Computed values

DFT (r2SCAN) run on Na2CO3 (sodium carbonate) (C2/m, monoclinic) finished: cell volume V (24 atoms) = 269.5 Å³
DFT-PBEsol run on Cd3Zn3Te4Se2 (Cm) finished: unit cell volume (24 atoms) = 693.8 Å³
hybrid DFT (HSE06) run on Ag2BiGaO4 (P-3m1) finished: unit cell volume = 119.1 Å³, number of atoms in the cell = 8
DFT (LDA) run on GaInY4N2 (P-6m2, hexagonal) finished: volume of the conventional unit cell = 155.2 Å³, number of formula units Z = 1
DFT (r2SCAN) run on Nb2Se (C2/m, monoclinic) finished: volume of the conventional unit cell = 450.5 Å³, number of atoms in the cell = 24, volume per atom = 18.77 Å³
DFT (r2SCAN) run on Ca2AuN (Cmcm) finished: volume of the conventional unit cell (Z = 4) = 316.3 Å³
DFT (r2SCAN) run on MoTiSi2 (P-6m2, hexagonal) finished: conventional cell volume (Z = 1) = 59.43 Å³, volume per atom = 14.86 Å³
DFT (r2SCAN) run on TiHfPtSr3O9 (P2_1/c, monoclinic) finished: unit cell volume = 756.6 Å³, number of formula units Z = 4
GFN1-xTB (tight binding) run on Al3BAs4 (R3m, rhombohedral) finished: unit cell volume (hexagonal axes) = 469.3 Å³, number of atoms in the cell = 24
DFT (r2SCAN) run on HgCrO4 (mercuric chromate) (Cmcm, orthorhombic) finished: volume of the unit cell = 360.2 Å³, number of formula units Z = 4
SevenNet-0 (machine-learned potential) run on baddeleyite (zirconia) finished: unit cell volume (12 atoms) = 146.6 Å³
vdW-DF run on Bi2Pd3Se2 (C2/m, monoclinic) finished: unit-cell volume (28 atoms) = 677.1 Å³
DFT (r2SCAN) run on ScNiCsTe3 (Cmcm, orthorhombic) finished: conventional cell volume (24 atoms) = 798.2 Å³, volume per atom = 33.26 Å³
spline MEAM (force field) run on diamond cubic Si (Fd-3m) finished: cell volume V (8 atoms) = 160.2 Å³
DFT (r2SCAN) run on AlAg2F5 (Cmcm, orthorhombic) finished: cell volume V = 456.3 Å³, number of formula units Z = 4
DFT-PBEsol run on AuRb4I2Cl (P-1, triclinic) finished: cell volume V (16 atoms) = 695.2 Å³
DFT (r2SCAN) run on Rh17V36MgC18 (P-6m2, hexagonal) finished: cell volume V (Z = 1) = 822.2 Å³, volume per atom = 11.42 Å³
DFT (r2SCAN) run on AlGaTc2Ge2 (P4mm, tetragonal) finished: volume of the unit cell (6 atoms) = 85.32 Å³
DFT-PBEsol run on La2Si3 (Imm2, orthorhombic) finished: volume of the conventional unit cell = 242.1 Å³, number of formula units Z = 2
PET-OMAD-S (machine-learned potential) run on WSnO5 (Pmn2_1, orthorhombic) finished: unit cell volume = 196.7 Å³, number of atoms in the cell = 14
DFT (r2SCAN) run on PdBaGe2 (R-3m, rhombohedral) finished: volume of the unit cell (hexagonal axes, 12 atoms) = 286.8 Å³, volume per atom = 23.90 Å³
SOGGA run on Lu4SeS3 (Pm-3m, cubic) finished: unit cell volume = 154.0 Å³, number of formula units Z = 1
DFT (r2SCAN) run on Y3Li4AsS8 (R-3m, rhombohedral) finished: unit cell volume (hexagonal axes, 48 atoms) = 950.9 Å³
DFT (r2SCAN) run on NbTiAs (Pnma, orthorhombic) finished: conventional cell volume (Z = 4) = 194.4 Å³
r2SCAN+rVV10 run on LuTl2Cl5 (P2_1/m, monoclinic) finished: unit cell volume = 477.9 Å³, number of atoms in the cell = 16
DFT (r2SCAN) run on Mg2B3C (P-6m2, hexagonal) finished: conventional cell volume (Z = 1) = 53.70 Å³
DFT (r2SCAN) run on Ga2Mn2LuC (P4/mmm, tetragonal) finished: volume of the unit cell = 87.90 Å³, number of atoms in the cell = 6
DFT-PBEsol run on GaPd5Zr (P4/mmm, tetragonal) finished: unit cell volume (Z = 1) = 110.5 Å³
DFT (r2SCAN) run on BaKF3 (R3c, rhombohedral) finished: unit cell volume (hexagonal axes) = 655.2 Å³, number of atoms in the cell = 30, volume per atom = 21.84 Å³
HISS run on InB3As2Sb2 (R3m, rhombohedral) finished: conventional cell volume (hexagonal axes, 24 atoms) = 452.0 Å³
DFT (r2SCAN) run on TiTcNiAl (F-43m) finished: unit cell volume = 214.8 Å³, number of formula units Z = 4, volume per atom = 13.43 Å³
DFT (r2SCAN) run on InP (P4/mmm) finished: unit cell volume (2 atoms) = 43.24 Å³, volume per atom = 21.62 Å³